Compound & Symmetry & Functional & Shortest Ti–C bond length [angstrom] & Shortest Hf–C bond length [angstrom] & Shortest Ti–Sn bond length [angstrom] \\
\hline
monoclinic Hf$_{2}$Ti$_{4}$Sn$_{3}$C$_{3}$ & C2/c & DFT (r2SCAN) & 2.15 & 2.23 & 2.98 \\